Computed values

At the DFT-PBE level, LuNiGe3 (Cmmm) shows a total magnetic moment of 0.00 μB per formula unit.
According to DFT-PBEsol, MnRhSb6 (C2/m) (remark: other calculations of this phase find no net moment) has a total magnetic moment of 1.99 μB per formula unit.
At the r2SCAN+U level, AgFe2Mo3O12 (P-1) shows a total magnetic moment of 0.00 μB per formula unit.
According to LDA+U, Cu2MnTiS2Se2 (Fmm2) (remark: not the ground state) has a total magnetic moment of 5.00 μB per formula unit.
At the DFT-PBEsol level, CrNi27Si26 (Pm-3m) (remark: the magnetic order is undecided) shows a total magnetic moment of 2.34 μB per formula unit.
At the DFT-HSE06 level, CuFeMn2O6 (R3) (remark: another spin order may be lower) shows a total magnetic moment of 1.0 μB per formula unit.
At the DFT-r2SCAN level, Ta6MnAl (Pm-3) shows a total magnetic moment of 0.65 μB per formula unit.
According to r2SCANh, Cd2SnSiP4 (I-4) has a total magnetic moment of 0.00 μB per formula unit.